Computed values

crystal  symmetry  functional  unit cell volume [Å³]  number of formula units Z
Ru5Mo  Cm, monoclinic  DFT-PBEsol  165.8  2